{"formula": "orthorhombic BeSiN2", "sg": "Pna21", "xc": "DFT-r2SCAN", "upper limit of the phonon spectrum [1/cm]": 1105, "highest LO phonon frequency at Γ [1/cm]": 1105, "mean vibrational frequency [1/cm]": 632, "θD (from mean phonon frequency) [K]": 1212, "largest phonon band gap [1/cm]": 0, "phonon zero-point energy EZP [meV/atom]": 117.5}
{"formula": "CuBa2O2F2", "sg": "I4/mmm", "xc": "DFT-r2SCAN", "upper limit of the phonon spectrum [1/cm]": 574, "highest LO phonon frequency at Γ [1/cm]": 574, "mean vibrational frequency [1/cm]": 214, "θD (from mean phonon frequency) [K]": 411, "largest phonon band gap [1/cm]": 0, "phonon zero-point energy EZP [meV/atom]": 39.8}
{"formula": "FeBi2YO6", "sg": "R3", "xc": "r²SCAN+U", "upper limit of the phonon spectrum [1/cm]": 635, "mean vibrational frequency [1/cm]": 280, "θD (from mean phonon frequency) [K]": 538, "largest phonon band gap [1/cm]": 25, "phonon zero-point energy EZP [meV/atom]": 52.1, "isochoric specific heat capacity (298 K) [J/g·K]": 0.317}
{"formula": "SnHgSe", "sg": "P3m1", "xc": "r²SCAN+rVV10", "remark": "may be too low, without LO-TO splitting", "upper limit of the phonon spectrum [1/cm]": 168}
{"formula": "ZnP3O9", "sg": "Cc", "xc": "DFT-r2SCAN", "remark": "may be too low, without LO-TO splitting", "upper limit of the phonon spectrum [1/cm]": 1178}
{"formula": "SnSr2N2", "sg": "Cmce", "xc": "DFT-r2SCAN", "remark": "may be too low, without LO-TO splitting", "upper limit of the phonon spectrum [1/cm]": 574}
{"formula": "Ir2In2O7", "sg": "Fd-3m", "xc": "DFT-r2SCAN", "remark": "may be too low, without LO-TO splitting", "upper limit of the phonon spectrum [1/cm]": 749}
{"formula": "Ru3CuO12", "sg": "R3c", "xc": "DFT-r2SCAN", "remark": "may be too low, without LO-TO splitting", "upper limit of the phonon spectrum [1/cm]": 971}
{"formula": "Ta2Ti3C4", "sg": "C2/m", "xc": "DFT-r2SCAN", "upper limit of the phonon spectrum [1/cm]": 721, "mean vibrational frequency [1/cm]": 406, "θD (from mean phonon frequency) [K]": 779, "largest phonon band gap [1/cm]": 129, "phonon zero-point energy EZP [meV/atom]": 75.6, "isochoric specific heat capacity (298 K) [J/g·K]": 0.290}
{"formula": "Nb5SrO8", "sg": "P4/m", "xc": "DFT-r2SCAN", "remark": "may be too low, without LO-TO splitting", "upper limit of the phonon spectrum [1/cm]": 675}
{"formula": "Na2Ge2S5", "sg": "Cmcm", "xc": "DFT-r2SCAN", "upper limit of the phonon spectrum [1/cm]": 461, "highest LO phonon frequency at Γ [1/cm]": 460, "mean vibrational frequency [1/cm]": 201, "θD (from mean phonon frequency) [K]": 385, "largest phonon band gap [1/cm]": 121, "phonon zero-point energy EZP [meV/atom]": 37.3}
{"formula": "Sr3BCNCl2", "sg": "Pnma", "xc": "DFT-r2SCAN", "upper limit of the phonon spectrum [1/cm]": 1593, "highest LO phonon frequency at Γ [1/cm]": 1593, "mean vibrational frequency [1/cm]": 296, "θD (from mean phonon frequency) [K]": 568, "largest phonon band gap [1/cm]": 514, "phonon zero-point energy EZP [meV/atom]": 55.1}